First-principles data

1. ZrRhIrZn [No. 216]: r2SCAN shear elastic modulus 78.3 GPa, E 208 GPa, Poisson's ratio ν 0.33, mass density 12.1 g/cm^3, modulus of hydrostatic compression 205 GPa, universal anisotropy index (5G_V/GR + KV/KR − 6) 0.46
2. antiperovskite Yb3SnO: r2SCAN shear elastic modulus 52.5 GPa, E 126 GPa, Poisson's ratio ν 0.20, mass density 10.1 g/cm^3, modulus of hydrostatic compression 69.9 GPa, universal anisotropy index (5G_V/GR + KV/KR − 6) 0.01
3. CaSnN2 [No. 33]: r2SCAN shear elastic modulus 37.1 GPa, E 99.2 GPa, Poisson's ratio ν 0.34, mass density 4.70 g/cm^3, modulus of hydrostatic compression 94.2 GPa, universal anisotropy index (5G_V/GR + KV/KR − 6) 1.5
4. ordered SrAu2Ge1.5Si0.5 [No. 115]: r2SCAN shear elastic modulus 25.6 GPa, E 69.5 GPa, Poisson's ratio ν 0.36, mass density 9.49 g/cm^3, modulus of hydrostatic compression 81.6 GPa, universal anisotropy index (5G_V/GR + KV/KR − 6) 0.12
5. Ba2Cu2AlF11 [No. 145]: r2SCAN shear elastic modulus 25.6 GPa, E 67.7 GPa, Poisson's ratio ν 0.32, mass density 4.89 g/cm^3, modulus of hydrostatic compression 61.7 GPa, universal anisotropy index (5G_V/GR + KV/KR − 6) 0.17
6. Sc2NiPdGa4 [No. 38]: r2SCAN shear elastic modulus 60.9 GPa, E 156 GPa, Poisson's ratio ν 0.28, mass density 6.89 g/cm^3, modulus of hydrostatic compression 118 GPa, universal anisotropy index (5G_V/GR + KV/KR − 6) 0.72
7. CaLaBiFeO6 [Pc]: r2SCAN+U shear elastic modulus 60.1 GPa, E 159 GPa, Poisson's ratio ν 0.32, mass density 6.69 g/cm^3, modulus of hydrostatic compression 148 GPa, universal anisotropy index (5G_V/GR + KV/KR − 6) 0.18
8. Ta2MoZn [P4/mmm]: r2SCAN shear elastic modulus 96.8 GPa, E 250 GPa, Poisson's ratio ν 0.29, mass density 13.3 g/cm^3, modulus of hydrostatic compression 200 GPa, universal anisotropy index (5G_V/GR + KV/KR − 6) 0.07
9. BiSc6Te5 [No. 12]: r2SCAN+rVV10 shear elastic modulus 34.4 GPa, E 88.5 GPa, Poisson's ratio ν 0.29, mass density 6.08 g/cm^3, modulus of hydrostatic compression 68.9 GPa, universal anisotropy index (5G_V/GR + KV/KR − 6) 2.5
10. CaPd4As3 [No. 123]: r2SCAN shear elastic modulus 29.5 GPa, E 81.3 GPa, Poisson's ratio ν 0.38, mass density 7.90 g/cm^3, modulus of hydrostatic compression 112 GPa, universal anisotropy index (5G_V/GR + KV/KR − 6) 0.58
11. ScPo (scandium polonide) [No. 194]: r2SCAN shear elastic modulus 25 GPa, E 65 GPa
12. Hf6MnSn2 [No. 189]: r2SCAN shear elastic modulus 48.8 GPa, E 128 GPa, Poisson's ratio ν 0.31, mass density 11.9 g/cm^3, modulus of hydrostatic compression 105 GPa, universal anisotropy index (5G_V/GR + KV/KR − 6) 3.4
13. Sr2Mn3ZnGe4 [P-4m2]: r2SCAN shear elastic modulus 48 GPa, E 115 GPa
14. BaTa2O6 (barium metatantalate) [No. 123]: r2SCAN shear elastic modulus 97.5 GPa, E 254 GPa, Poisson's ratio ν 0.30, mass density 7.77 g/cm^3, modulus of hydrostatic compression 213 GPa, universal anisotropy index (5G_V/GR + KV/KR − 6) 1.0 [lab value: BaTa2O6 (hexagonal, P6/mmm): density 7.65 g/cm³ (experimental density)]
15. ordered Sc0.25Al0.75N [No. 221]: r2SCAN shear elastic modulus 203 GPa, E 480 GPa
16. Li2SrAg2 [No. 139]: r2SCAN shear elastic modulus 12 GPa, E 31 GPa